Simulation summary

## tetragonal LiBePS₄ (No. 82)
r²SCAN+rVV10 results
net magnetic moment: 0.00 μB per formula unit

## triclinic Mn₂Fe₅ (No. 2)
DFT-r2SCAN results
net magnetic moment: 20.68 μB per formula unit

## chalcopyrite cadmium silicon diarsenide
DFT-HSE06 results
net magnetic moment: 0.00 μB per formula unit

## trigonal MgBeMo₂N₄ (No. 156)
DFT-r2SCAN results
net magnetic moment: 0.00 μB per formula unit

## rhombohedral GdLaN₂ (No. 166)
DFT-r2SCAN results
net magnetic moment: 7.0 μB per formula unit

## FeSi-type ruthenium monosilicide
r²SCAN+rVV10 results
net magnetic moment: 0.00 μB per formula unit

## hexagonal K₃LuIr₂O₉ (No. 194)
DFT-r2SCAN results
net magnetic moment: 0.00 μB per formula unit

## half-Heusler MnNiSb
HSEsol results
net magnetic moment: 4.13 μB per formula unit

## orthorhombic Lu₂Cd₂O₅ (No. 63)
DFT-HSE06 results
net magnetic moment: 0.00 μB per formula unit

## monoclinic PbGeS₃ (No. 14)
DFT-r2SCAN results
net magnetic moment: 0.00 μB per formula unit

## orthorhombic Dy₂Ru₃Ga₉ (No. 63)
DFT-r2SCAN results
remark: 4f moments left out
net magnetic moment: 0.00 μB per formula unit

## Nb3Co2Au3 (P4mm)
DFT-r2SCAN results
remark: the magnetic order is undecided
net magnetic moment: 3.14 μB per formula unit

## Cs2As6Te (P-1)
r²SCAN+rVV10 results
net magnetic moment: 0.00 μB per formula unit

## cubic tricesium hexafluoroaluminate (No. 225)
DFT-PBE results
net magnetic moment: 0.00 μB per formula unit

## monoclinic LaVI₅O₁₆ (No. 14)
HSE06+D3 results
net magnetic moment: 1.00 μB per formula unit

## Ti3GaN (Cmcm)
DFT-r2SCAN results
net magnetic moment: 0.00 μB per formula unit

## hexagonal manganese ditelluride (No. 186)
TPSS results
remark: another spin order may be lower
net magnetic moment: 3.12 μB per formula unit

## tetragonal SrMnSn₂ (No. 139)
DFT-r2SCAN results
remark: not the ground state
net magnetic moment: 3.97 μB per formula unit

## PtTe5 (P-3m1)
r²SCAN+D4 results
net magnetic moment: 0.00 μB per formula unit

## monoclinic Ba₃P₁₄ (No. 14)
r²SCAN+rVV10 results
net magnetic moment: 0.00 μB per formula unit

## CaPt5Si2 (Immm)
DFT-r2SCAN results
net magnetic moment: 0.00 μB per formula unit

## monoclinic Ba₅Zr₂P₃ (No. 14)
DFT-r2SCAN results
net magnetic moment: 0.37 μB per formula unit

## CaFe2O4-type BaLa₂O₄
DFT-HSE06 results
net magnetic moment: 0.00 μB per formula unit

## tetragonal LiNiS₂ (No. 122)
DFT-r2SCAN results
net magnetic moment: 0.00 μB per formula unit

## hexagonal TiNiIn (No. 189)
DFT-r2SCAN results
net magnetic moment: 0.64 μB per formula unit

## InGaTeO6 (P-31c)
HSEsol results
net magnetic moment: 0.00 μB per formula unit

## monoclinic RbK₆Li₅Ba₅Zn₆GeF₃₆ (No. 8)
DFT-r2SCAN results
net magnetic moment: 0.00 μB per formula unit

## trigonal VSn₃Se₈ (No. 164)
r²SCAN+SOC results
remark: another spin order may be lower
net magnetic moment: 1.19 μB per formula unit

## rhombohedral Sb₁₄Te₁₃S₈ (No. 148)
r²SCAN+rVV10 results
net magnetic moment: 0.00 μB per formula unit

## HfZrCoSi2 (I-4m2)
PBEsol+SOC results
remark: another spin order may be lower
net magnetic moment: 1.00 μB per formula unit

## orthorhombic SrV₃NSe₄ (No. 59)
r²SCAN+rVV10 results
net magnetic moment: 0.00 μB per formula unit

## orthorhombic Ca₇Cu₁₇O₂₄ (No. 25)
r²SCAN+U results
net magnetic moment: 0.00 μB per formula unit